We ran r2SCAN+rVV10 on Rb2Te in P63/m and found that its density is 3.17 g/cc and its crystal binding energy relative to isolated atoms is 2.47 eV/atom. As measured, Rb2Te (phase not stated) has a density of 3.62 g/cm³ (pycnometric).